[AM05] Nb-W compound Nb3W (Fm-3m): conventional cell volume = 269.5 Å³, number of formula units Z = 4
[r²SCAN] Ni2V2O7 (C2/c) (remark: not the ground state): cell volume (44 atoms) = 573.8 Å³
[GGA-PBEsol] In2SiS (P-4m2): unit cell volume (4 atoms) = 107.0 Å³, volume per atom = 26.76 Å³
[r²SCAN] Hf-Zr-Mn-Ir compound HfZrMnIr (F-43m): volume of the unit cell (16 atoms) = 267.5 Å³, volume per atom = 16.72 Å³
[DFT-LDA] lead germanide PbGe9 (Imm2): volume of the unit cell (20 atoms) = 482.9 Å³
[r²SCAN] Lu-Cu-Ag-Pb compound Lu2CuAgPb2 (P3m1): unit cell volume (6 atoms) = 136.0 Å³, volume per atom = 22.67 Å³
[WC] Ba4SeTe3 (Cmmm): unit cell volume = 645.9 Å³, number of formula units Z = 2
[rSCAN] elpasolite Cs2NaScCl6: volume of the unit cell (40 atoms) = 1146 Å³, volume per atom = 28.66 Å³
[GGA-PBEsol] Sc-Cu-Pd compound Sc4Cu3Pd (Cmmm): volume of the unit cell = 267.3 Å³, number of formula units Z = 2, volume per atom = 16.71 Å³
[SevenNet-l3i5 (machine-learned potential)] Nb-Ni-Cu compound Nb6NiCu (I4/mmm) (remark: doubtful: it relaxed to a cell whose proportions differ from the given one's by over 8%): cell volume V = 268.8 Å³, number of atoms in the cell = 16, volume per atom = 16.80 Å³
[r²SCAN] RaBiCuS3 (Cmcm): unit cell volume (24 atoms) = 599.3 Å³
[MACE-MPA-0+D3(BJ) (machine-learned potential)] yttrium gallium oxide YGaO3 (C2/m): cell volume (20 atoms) = 273.1 Å³
[GGA-PBEsol] Ra4AsP3H4 (R3m): unit-cell volume (hexagonal axes, 36 atoms) = 942.9 Å³
[r2SCAN+rVV10] ScZr2Te4 (C2/m): unit cell volume (14 atoms) = 384.9 Å³
[r²SCAN] SnPb2TeO4Br2 (Amm2): cell volume = 407.2 Å³, number of formula units Z = 2
[r2SCAN+rVV10] CdInSbTe (Pmn21): volume of the unit cell = 277.7 Å³, number of atoms in the cell = 8
[r2SCAN+D3(BJ)] PbHgTe2 (R3m): unit-cell volume (hexagonal axes) = 459.0 Å³, number of formula units Z = 3
[r2SCAN+rVV10] Cs-Pd-Sn compound Cs3Pd4Sn2 (Fmmm): cell volume V = 1455 Å³, number of formula units Z = 4
[DFT-LDA] lead sulfide PbS2 (P63mc) (remark: doubtful: it relaxed to a cell whose proportions differ from the given one's by over 8%): conventional cell volume (6 atoms) = 134.2 Å³, volume per atom = 22.36 Å³
[r²SCAN] Ti8C3N4 (C2/m): unit cell volume = 310.8 Å³, number of formula units Z = 2, volume per atom = 10.36 Å³
[GGA-PBEsol] LuScGe2O7 (C2): cell volume V (22 atoms) = 283.9 Å³
[HSE] RbAgPo (P4/nmm): unit cell volume (6 atoms) = 214.8 Å³, volume per atom = 35.80 Å³
[GGA-PBEsol] Zr-Mn compound Zr4Mn (I4/m): unit-cell volume = 195.3 Å³, number of atoms in the cell = 10
[HSE] Lu2V2O7 (C2/m): cell volume V (Z = 2) = 304.5 Å³